{"formula": "NiVO4", "sg": "C2/m", "xc": "r2SCAN+U", "unit cell volume [Å³]": 267.4, "number of atoms in the cell": 24, "volume per atom [Å³]": 11.14}
{"formula": "FeCu4S4", "sg": "I-42m", "xc": "r²SCAN", "unit cell volume (18 atoms) [Å³]": 299.2}
{"formula": "Ir2PtCu2Al3", "sg": "Cmm2", "xc": "LDA", "unit cell volume [Å³]": 211.8, "number of formula units Z": 2, "volume per atom [Å³]": 13.24}
{"formula": "Ti3Mo2C5", "sg": "C2/m", "xc": "WC", "unit cell volume [Å³]": 200.6, "number of atoms in the cell": 20}
{"formula": "Ba2SrSn3O9", "sg": "P4/mmm", "xc": "rSCAN", "unit cell volume (Z = 1) [Å³]": 207.1}
{"formula": "Hf3NbAl2", "sg": "P-3m1", "xc": "r²SCAN", "unit cell volume (Z = 1) [Å³]": 114.4}
{"formula": "GaAlSbAs", "sg": "R3m", "xc": "LDA", "unit cell volume (hexagonal axes, 12 atoms) [Å³]": 300.8, "volume per atom [Å³]": 25.06}
{"formula": "Mg4SnO5", "sg": "I4/m", "xc": "r2SCAN+rVV10", "unit cell volume (Z = 8) [Å³]": 1049}
{"formula": "ZrSi", "sg": "Cmcm", "xc": "PET-OMat-S (machine-learned potential)", "unit cell volume (Z = 4) [Å³]": 166.3}
{"formula": "SrMg2N2", "sg": "P-3m1", "xc": "MS2", "unit cell volume [Å³]": 71.43, "number of atoms in the cell": 5}
{"formula": "In2TaNbO8", "sg": "P2", "xc": "CHGNet 0.3.0 (machine-learned potential)", "unit cell volume [Å³]": 151.1, "number of atoms in the cell": 12}
{"formula": "Y2Cr2O3S3", "sg": "P-4m2", "xc": "CHGNet 0.3.0 (machine-learned potential)", "unit cell volume [Å³]": 173.6, "number of formula units Z": 1}
{"formula": "Cd2SeTe", "sg": "Pmn21", "xc": "PBEsol", "unit cell volume (8 atoms) [Å³]": 248.0, "volume per atom [Å³]": 31.00}
{"formula": "Mn3Pd7", "sg": "C2/m", "xc": "revTPSS", "unit cell volume (20 atoms) [Å³]": 287.4}
{"formula": "Li2Sn2Te3", "sg": "R-3m", "xc": "r²SCAN", "unit cell volume (hexagonal axes) [Å³]": 603.5, "number of atoms in the cell": 21}
{"formula": "TaNb4N5", "sg": "R-3m", "xc": "MACE-MPA-0 (machine-learned potential)", "unit cell volume (hexagonal axes) [Å³]": 331.2, "number of formula units Z": 3}
{"formula": "BaNb2Co2As4", "sg": "P-3m1", "xc": "r²SCAN", "unit cell volume (Z = 1) [Å³]": 181.6}
{"formula": "MnZn2N3", "sg": "Cmc21", "xc": "r²SCAN", "remark": "not the ground state", "unit cell volume [Å³]": 268.6, "number of atoms in the cell": 24}
{"formula": "Sc2Pt3AuSi4", "sg": "P-4m2", "xc": "r²SCAN", "unit cell volume (10 atoms) [Å³]": 166.3}
{"formula": "SrAuZnGe2", "sg": "I-4m2", "xc": "r²SCAN", "unit cell volume [Å³]": 207.0, "number of formula units Z": 2}
{"formula": "Sc2SnSe", "sg": "R-3m", "xc": "r²SCAN", "remark": "doubtful: it relaxed to a cell whose proportions differ from the given one's by over 8%", "unit cell volume (hexagonal axes, Z = 3) [Å³]": 275.7}
{"formula": "NbV2Si6", "sg": "C222", "xc": "PBEsol", "unit cell volume (18 atoms) [Å³]": 236.7, "volume per atom [Å³]": 13.15}
{"formula": "TmAlS3", "sg": "Ama2", "xc": "HSE06+D3", "unit cell volume [Å³]": 470.0, "number of atoms in the cell": 20, "volume per atom [Å³]": 23.50}
{"formula": "MgZn3S4", "sg": "R3m", "xc": "PBEsol", "unit cell volume (hexagonal axes) [Å³]": 480.8, "number of formula units Z": 3}